r2SCAN+rVV10 run on Fr₂KSbBr₆ (Fm-3m) finished: distance to the convex hull = 35 meV atom⁻¹, crystal density = 4.52 g/cm³, formation energy E_f calculated with spin–orbit coupling (SOC) = -1.485 eV/atom
DFT (PBEsol) run on ZnIn₆Al₂SnN₁₀ (P1), compare: mixture finished: PBEsol equilibrium volume = 13.91 Å³ per atom, PBEsol formation enthalpy ΔH_f at 0 K = -0.281 eV/atom
r2SCAN meta-GGA run on Zr-Ti-Mn-Ir compound ZrTiMnIr (F-43m) finished: C11 = 373 GPa, C12 = 117 GPa, C44 = 71.4 GPa
HSE06 hybrid DFT run on strontium platinum zinc germanide Sr₂Pt₃ZnGe₄ (P-4m2) finished: calculated E_gap = 0.00 eV
r2SCAN+rVV10 run on C₁₄H₁₂CdN₈S₂ (P-1) finished: C11 = 38.1 GPa, C12 = 12.7 GPa, C13 = 17.2 GPa, C22 = 24.5 GPa, C23 = 14.2 GPa, C33 = 20.5 GPa
r2SCAN meta-GGA run on defect chalcopyrite HgGa2S4 (I-4) finished: B/G = 1.88, v_l = 3.92 km s⁻¹, shear wave velocity = 2.19 km s⁻¹, mean acoustic wave velocity = 2.43 km s⁻¹, Debye characteristic temperature = 255 K, lower limit of lattice thermal conductivity = 0.57 W m⁻¹ K⁻¹
r2SCAN+rVV10 run on C14H16N2O8Zn (P-1), (110) surface, ending in 2 H (out of 3 H) over H, from the bulk band edges finished: surface IP = 5.89 eV
HSE06 + spin-orbit coupling run on BaSr2AlO4F (I4/mcm), holes finished: peak τ-scaled power factor σS²/τ at 300 K = 16 ×10¹⁰ W/(m K² s), peak τ-scaled power factor σS²/τ at 600 K = 30 ×10¹⁰ W/(m K² s), peak τ-scaled power factor σS²/τ at 900 K = 34 ×10¹⁰ W/(m K² s)